First-principles data

With rev-vdW-DF2, we obtain for MoReTe4 in P-6m2 a unit cell volume (6 atoms) of 153.3 Å³ and a volume per atom of 25.56 Å³.
Calculations on CdLiNaO2 in P3m1 with r2SCAN meta-GGA yield a unit cell volume of 61.78 Å³ and a number of formula units Z of 1.
With PET-OMAD-S (machine-learned potential), we obtain for TiW2 in I4/mmm a unit cell volume of 94.01 Å³ and a number of atoms in the cell of 6.
With r2SCAN meta-GGA, we obtain for SnCdY in P4/nmm a unit cell volume (Z = 2) of 152.2 Å³.
With r²SCAN+rVV10, we obtain for Ca2PCl in I41/amd a unit cell volume (16 atoms) of 394.1 Å³.
With WC, we obtain for LaKSTe in R3m a unit cell volume (hexagonal axes) of 393.8 Å³ and a number of atoms in the cell of 12.
Calculations on HfScN in P3m1 with DFT (PBEsol) yield a unit cell volume (Z = 1) of 46.17 Å³.
With DFT (PBE), we obtain for VCrY2O6 in P21/c a unit cell volume (Z = 2) of 224.6 Å³.
With DFT (PBEsol), we obtain for BaTa2Se2S4 in Cm a unit cell volume (18 atoms) of 487.3 Å³ and a volume per atom of 27.07 Å³.
With r2SCAN meta-GGA, we obtain for Zn2Ge3P4 in I41/amd a unit cell volume of 729.4 Å³ and a number of formula units Z of 4.
With r²SCAN+rVV10, we obtain for ordered Tl4Al2SiTe1.5Se5.5 in P1 a unit cell volume (28 atoms) of 831.3 Å³ and a volume per atom of 29.69 Å³.
With DFT (PBEsol), we obtain for Ga2Ru3Ta in P4/mmm a unit cell volume (Z = 1) of 84.71 Å³ and a volume per atom of 14.12 Å³.